First-principles data

Mg<sub>2</sub>ZrO<sub>4</sub> (space group P2/c)
functional: r2SCAN meta-GGA
unit cell volume: 757.4 Å³
number of atoms in the cell: 70
volume per atom: 10.82 Å³

TiO2 (space group P3221)
functional: MACE-MPA-0 (machine-learned potential)
unit-cell volume (Z = 3): 177.5 Å³
volume per atom: 19.72 Å³

HfTiIr6 (space group P4/mmm)
functional: r2SCAN meta-GGA
unit cell volume (8 atoms): 118.4 Å³
volume per atom: 14.80 Å³

TiCo<sub>2</sub>Al (space group P4/mmm)
functional: MACE-MPA-0 (machine-learned potential)
unit cell volume (4 atoms): 49.81 Å³

K<sub>2</sub>TiF<sub>6</sub> (space group P6<sub>3</sub>mc)
functional: r2SCAN meta-GGA
cell volume: 267.8 Å³
number of formula units Z: 2
volume per atom: 14.88 Å³

RbTlS (space group P3m1)
functional: GGA-PBEsol
volume of the conventional unit cell: 99.72 Å³
number of formula units Z: 1

RhPb (space group P6<sub>3</sub>/mmc)
functional: GGA-PBE
unit cell volume (4 atoms): 85.02 Å³

Mg<sub>2</sub>Y<sub>3</sub>Ag (space group P4/mmm)
functional: PET-MAD-S 1.6 (machine-learned potential)
cell volume V (6 atoms): 157.9 Å³
volume per atom: 26.32 Å³